Compound & Space group & Theory & Co 3d projected DOS at the Fermi level (states/eV per Co atom) & Sn 5s projected DOS at the Fermi level (states/eV per Sn atom) & Sn 5p projected DOS at the Fermi level (states/eV per Sn atom) & N 2p projected DOS at the Fermi level (states/eV per N atom) \\
\hline
Co$_3$SnN & Fd$\bar{3}$m & r2SCAN meta-GGA & 0.53 & 0.017 & 0.12 & 0.090 \\